First-principles data

compound, space group, system, theory, remark, result
RhGaSe3, -, "Sn substituting for Ga in a sheet, 1 in 4", PBEsol, -, substitutional energy 0.52 eV
SrAgAuAl2, Imm2, -, r2SCAN, "metallic, and in good metals electrons carry most of the heat", Pugh's ratio B/G 3.28; longitudinal sound velocity 3.82 km s⁻¹; shear sound velocity 1.78 km s⁻¹; average sound velocity 2.00 km s⁻¹; Debye temperature 212 K; minimum lattice thermal conductivity κ_min 0.52 W/(m K)
ScMo5, C2/m, -, r2SCAN, -, DOS at the Fermi level 0.64 per eV per atom
Mg4RhGa, I4/mcm, -, r2SCAN, -, incompressibility 63 GPa
Sc3PaS6, P21/m, -, r2SCAN, -, magnetic moment 0.14 Bohr magnetons per atom
amorphous Hf51Al36Zr13 oxide, -, -, r²SCAN with HSE06's shift, a learned potential made the glass, calculated E_Tauc 5.502 eV; refractive index (633 nm) 1.992
C14H28Eu2N4O24, P-1, -, r²SCAN+rVV10, -, modulus of elasticity in shear 11.4 GPa; Young modulus 29.7 GPa; ν 0.30; density ρ 2.32 g/cm³; K 23.4 GPa; universal elastic anisotropy index 1.4
CaY3S4, Pmmm, -, r2SCAN, -, fraction of daylight transmitted by a 10-nm-thick film 79 %; width of the hyperbolic region 0.23 eV; mean interband ε″ (800–2500 nm) 16
Sr3Pd2Zn, Pnma, -, r2SCAN, -, strontium 4d density of states at the Fermi energy per eV per strontium atom 0.53; palladium 4d density of states at the Fermi energy per eV per palladium atom 0.11; zinc 3d density of states at the Fermi energy per eV per zinc atom 0.007
AgSeCl4, C2/c, -, r²SCAN+rVV10, -, cell volume per atom 25.1 A^3/atom
Nb6RhGa, Pm-3, -, r2SCAN, -, EFG V_zz (Nb) 8.48 ×10²¹ V/m²; (V_xx − V_yy)/V_zz at the Nb site 0.84; magnitude of C_Q(Nb) 65.6 MHz; highest nuclear quadrupole resonance frequency of niobium 10.3 MHz; EFG V_zz (Rh) 0.00 ×10²¹ V/m²; EFG V_zz (Ga) 0.00 ×10²¹ V/m²
corundum (aluminum(III) oxide), -, substitutional hafnium on the aluminum site adjacent to the oxygen vacancy, HSE06, some electrons of Hf_Al(-2) may be the host's own, "E_bind (Fermi energy at the conduction band edge, energy cost of separating the pair) 3.34 eV"